Calculated properties

amorphous Si–Te–S (31 at.% Si, 51 at.% Te and 18 at.% S) by r2SCAN+rVV10 (remark: a learned potential made the glass) -> density 3.909 g/cm³, Young's modulus 15.656 GPa, mean coordination 2.633, mean bond length 2.444 Å, formation energy -0.147 eV/atom